Cu5GaO4 (No. 2)
functional: r²SCAN
heat of formation: -0.87 eV atom⁻¹

barium metatantalate (No. 162), ε_biax = +3% in the (11-20) plane, all other strains zero
functional: GGA-PBEsol
remark: without LO-TO splitting
highest optical phonon frequency at Γ: 735 cm⁻¹

Ti4RhCu (No. 65)
functional: r²SCAN
electric field gradient Vzz at Rh: -3.31 ×10²¹ V/m²
Rh quadrupolar asymmetry parameter ηQ: 0.16
electric field gradient Vzz at Cu: -4.42 ×10²¹ V/m²
Cu quadrupolar asymmetry parameter ηQ: 0.01
magnitude of the Cu quadrupole coupling constant: 23.5 MHz
highest Cu NQR frequency: 11.7 MHz

BiFeSe (No. 61)
functional: r²SCAN
C44: 23.0 GPa
C55: 25.2 GPa
C66: 31.0 GPa

Co2GaGe (No. 225)
functional: r²SCAN
heat of formation: -0.06 eV atom⁻¹

Ti4CuZn (P4/mmm), (110) surface, 10.3 Å film
functional: optPBE-vdW
work function Φ: 4.24 eV

Cr2Te4O11 (No. 14)
functional: r2SCAN+U
ΔE_hull: 0.0 meV/atom
ρ_calc: 5.10 g/cm^3
ΔHf (incl. SOC): -1.509 eV atom⁻¹

YIrSb (No. 62)
functional: r²SCAN
C11: 189 GPa
C12: 76.7 GPa
C13: 83.4 GPa
C22: 219 GPa
C23: 150 GPa
C33: 215 GPa

AgMg2InS4 (No. 8), (010) slab
functional: r2SCAN+rVV10
γ_surf: 0.62 J m⁻²

RuIr5B4 (No. 12)
functional: r²SCAN
4d orbital population per Ru atom (occupied states): 7.2
Ru 4d-band center vs. EF (occupied states): -3.39 eV
5d orbital population per Ir atom (occupied states): 7.8
Ir 5d-band center vs. EF (occupied states): -3.95 eV
2p orbital population per B atom (occupied states): 2.4
B 2p-band center vs. EF (occupied states): -5.25 eV

CaSc2In2 (No. 127)
functional: r²SCAN
mean atoms-in-molecules (AIM) basin volume for Ca: 17.0 Å³
mean atoms-in-molecules (AIM) basin volume for Sc: 14.6 Å³
mean atoms-in-molecules (AIM) basin volume for In: 39.8 Å³

AgBi3O6 (No. 36)
functional: r²SCAN
intraband plasma frequency: 0.62 eV
RMS Fermi velocity: 1.42 ×10⁵ m/s
bulk resistivity × electron mean free path: 197 ×10⁻¹⁶ Ω m²
ωp,min: 0.37 eV
max. plasma freq.: 0.75 eV
ρ0λ along the best axis: 141 ×10⁻¹⁶ Ω m²

Y4PS3 (Cmmm)
functional: r²SCAN
light transmittance τv of a 10 nm layer: 87 %
width of the hyperbolic frequency range: 0.00 eV
mean imaginary dielectric constant ε₂ due to interband transitions at wavelengths of 800 to 2500 nm: 10

HfTa2Mo (No. 123)
functional: r²SCAN
imaginary dielectric function ε2 (interband only) at 0.5 eV: 57
imaginary dielectric function ε2 (interband only) at 0.75 eV: 44
imaginary dielectric function ε2 (interband only) at 1 eV: 24
imaginary dielectric function ε2 (interband only) at 1.25 eV: 16
imaginary dielectric function ε2 (interband only) at 1.5 eV: 17
imaginary dielectric function ε2 (interband only) at 2 eV: 23

sodium calcium sulfate (No. 15), holes in the valence band
functional: HSE06 + spin-orbit coupling
remark: The holes are so heavy that they may hop rather than move in bands, which the calculation assumes
thermopower at 600 K for a doping level of 1e+18 cm⁻³: 813 μV K⁻¹
thermopower at 600 K for a doping level of 1e+19 cm⁻³: 615 μV K⁻¹
thermopower at 600 K for a doping level of 1e+20 cm⁻³: 416 μV K⁻¹
thermopower at 600 K for a doping level of 1e+21 cm⁻³: 218 μV K⁻¹

Y2Ni3ZnSi4 (P-4m2)
functional: r²SCAN
mean atoms-in-molecules (AIM) basin volume for Y: 14.4 Å³
mean atoms-in-molecules (AIM) basin volume for Ni: 15.0 Å³
mean atoms-in-molecules (AIM) basin volume for Zn: 13.8 Å³
mean atoms-in-molecules (AIM) basin volume for Si: 15.9 Å³

SrLiBi (No. 194)
functional: MACE-MPA-0+D3(BJ) (machine-learned potential)
volume per atom: 27.8 Å3/atom

B4C(010) covered by TaNi2(001)
functional: r2SCAN+rVV10
shortest distance across the interface: 1.84 Å
interfacial dipole: 0.68 eV

YMnC2 (No. 63)
functional: r²SCAN
bulk modulus B0: 173 GPa

ScRuH (No. 51), ruthenium-99 Mössbauer spectra
functional: r²SCAN
Ru isomer shift relative to Ru metal: -0.26 mm/s
eQV_zz(Ru): -0.15 mm/s
electric field gradient Vzz at Ru: -1.88 ×10²¹ V/m²
Ru quadrupolar asymmetry parameter ηQ: 0.67

BiGeSe2I (C2/m)
functional: r2SCAN+D4
heat of formation: -0.33 eV atom⁻¹

CaInAlS4 (No. 63), 300 K
functional: r²SCAN
third-order force as a percentage of the second-order force for classical thermal displacements: 20
percent 4-phonon contribution to τ⁻¹ of heat-carrying phonons: 19
wave-like tunneling share of κL in percent: 4

Ba5AsP7 (No. 8), at the lattice parameters of Ca5AsP7
functional: evGW0@r2SCAN
computed bandgap energy: 0.76 eV

TlAgThSe3 (No. 63)
functional: r2SCAN+rVV10
heat of formation: -1.20 eV atom⁻¹

Ba2YInS5 (No. 36)
functional: r2SCAN+rVV10
first moment of the normalized barium partial phonon density of states: 91 cm⁻¹
first moment of the normalized yttrium partial phonon density of states: 147 cm⁻¹
first moment of the normalized indium partial phonon density of states: 121 cm⁻¹
first moment of the normalized sulfur partial phonon density of states: 219 cm⁻¹

I4/mmm Ca4Bi2O(001) on Pm-3m Ca3BiN(100)
functional: r2SCAN+rVV10 with HSE06 band edges
valence band offset ΔEv (positive if lower in Ca3BiN): -1.02 eV
conduction band offset ΔEc (positive if lower in Ca3BiN): -0.801 eV

Ba2FeV2O9 (No. 11)
functional: r2SCAN+U
mean atoms-in-molecules (AIM) basin volume for Ba: 24.0 Å³
mean atoms-in-molecules (AIM) basin volume for Fe: 7.0 Å³
mean atoms-in-molecules (AIM) basin volume for V: 7.5 Å³
mean atoms-in-molecules (AIM) basin volume for O: 15.5 Å³

LiLu2NbO6 (No. 14)
functional: r²SCAN
electron band mass: 1.34 m_e

Zr3TaSe8, P dopant on a Se site (site 4 of 4) in a sheet, 12.5% P substitution
functional: HSE
density of states N(E) averaged over approximately EF ± 0.4 eV: 0.073 states/eV per atom

yttrium zirconate (No. 12)
functional: optPBE-vdW
computed bandgap energy: 4.53 eV

Rb2VSeCl5 (I4mm)
functional: r²SCAN
strong-absorption onset (α = 10 μm⁻¹): 1.683 eV
R(589 nm): 25.48 %
index of refraction at 589 nm: 2.359
extinction coefficient k at 589 nm: 1.175
index of refraction at 193 nm: 1.363
extinction coefficient k at 193 nm: 0.369

MgHgSe2 (No. 160), 300 K
functional: r2SCAN+rVV10
phonon frequency below which 50% of the heat is carried: 65 cm⁻¹
phonon frequency below which 90% of the heat is carried: 95 cm⁻¹